DFT results

Ba4MnPu3O12 (Fmm2) | r2SCAN | net magnetic moment per formula unit: 0.00 μB
BiTcO5 (#2) | r2SCAN | magnetic moment: 0.00 μB per formula unit